CdHg4S3Te2 (space group R3m) was studied in DFT (LDA), where its cell volume (hexagonal axes) equals 844.4 Å³ and its number of formula units Z equals 3.

intermetallic Cu2AgZn (space group P4mm) was studied in DFT (r2SCAN), where its volume of the conventional unit cell (4 atoms) equals 53.83 Å³ and its volume per atom equals 13.46 Å³.

BC2N (space group R3m) was studied in r2SCANh, where its unit cell volume (hexagonal axes) equals 207.0 Å³ and its number of atoms in the cell equals 36.

indium monoiodide (InI) (space group Cmcm) was studied in DFT-PBE, where its conventional cell volume (8 atoms) equals 313.8 Å³.

indium sodium oxide (InNaO) (space group P4/mmm) was studied in DFT-PBEsol, where its cell volume V equals 49.80 Å³ and its number of formula units Z equals 1.

perovskite potassium metatantalate was studied in DFT (LDA), where its unit cell volume equals 61.86 Å³ and its number of atoms in the cell equals 5.

ZrBrCl (space group P-3m1) was studied in r2SCAN+D4, where its volume of the conventional unit cell equals 141.7 Å³ and its number of atoms in the cell equals 6.

rhombohedral bismuth(III) iodide was studied in DFT (LDA), where its cell volume V (hexagonal axes) equals 970.1 Å³, its number of atoms in the cell equals 24 and its volume per atom equals 40.42 Å³.

Within DFT (r2SCAN), hafnium ruthenium nickel silicide (HfRuNiSi2) (space group I-4m2) is found to have a unit cell volume of 142.6 Å³, a number of atoms in the cell of 10 and a volume per atom of 14.26 Å³.

tin germanide (SnGe2) (space group Imma) was studied in PET-OMat-S (machine-learned potential), where its conventional cell volume (Z = 4) equals 334.8 Å³ and its volume per atom equals 27.90 Å³.

CuGa2LiS2Se2 (space group C2) was studied in HSEsol, where its cell volume (16 atoms) equals 324.5 Å³.

Within MACE-MPA-0 (machine-learned potential), AuNi3Sn4 (space group C2/m) is found to have a unit cell volume of 304.9 Å³, a number of formula units Z of 2 and a volume per atom of 19.05 Å³.

AgAs2F12 (space group P-1) was studied in r2SCAN+D3(BJ), where its unit cell volume (15 atoms) equals 195.2 Å³.

Within DFT (r2SCAN), Na2ZnSn (space group Cmcm) is found to have a volume of the unit cell (Z = 4) of 422.6 Å³.

rock-salt aluminium antimonide was studied in DFT-PBE, where its volume of the conventional unit cell equals 190.8 Å³ and its number of formula units Z equals 4.

As2MgNaRbZn (space group Pmm2) was studied in PET-OMAD-S (machine-learned potential), where its cell volume V equals 151.1 Å³, its number of atoms in the cell equals 6 and its volume per atom equals 25.19 Å³.

double perovskite barium iron molybdenum oxide was studied in DFT-PBE, where its cell volume V equals 537.4 Å³, its number of formula units Z equals 4 and its volume per atom equals 13.44 Å³.

Within SevenNet-0 (machine-learned potential), As2ClHoO4 (space group P4/mmm) is found to have a unit cell volume of 120.0 Å³ and a number of formula units Z of 1.

Within DFT-PBEsol, MoOS3W (space group Imm2) is found to have a unit cell volume (24 atoms) of 389.1 Å³ and a volume per atom of 16.21 Å³.

Within DFT (r2SCAN), SiNbC2 (space group I41/amd) is found to have a unit cell volume (Z = 4) of 160.7 Å³ and a volume per atom of 10.04 Å³.

titanium indium germanide (Ti2InGe) (space group P4/mmm) was studied in DFT (r2SCAN), where its cell volume equals 69.17 Å³ and its number of atoms in the cell equals 4.

Within DFT (r2SCAN), intermetallic KNaPd (space group P63/mmc) is found to have a unit cell volume (Z = 2) of 163.6 Å³ and a volume per atom of 27.26 Å³.

Within DFT-PBEsol, CaCdGe (space group P-62m) is found to have a unit cell volume (9 atoms) of 201.3 Å³.

Within r2SCAN-L, intermetallic PtHg (space group P4/mmm) is found to have a cell volume V (Z = 1) of 36.32 Å³ and a volume per atom of 18.16 Å³.